Within DFT-HSE06, FePO₄ (C2) is found to have a total magnetic moment per formula unit of 0.00 μB.